Simulation summary

La2MgNbO6 (P21/c) by r2SCAN → elastic stiffness C44 97.0 GPa, elastic stiffness C55 78.4 GPa, elastic stiffness C66 59.6 GPa, elastic stiffness C15 -3.4 GPa, elastic stiffness C25 4.0 GPa, elastic stiffness C35 -2.2 GPa